Calculated properties

compound & symmetry & functional & bulk modulus [GPa] \\
\hline
BiSb₃S₆ & P2₁/m & r2SCAN+rVV10 & 34 \\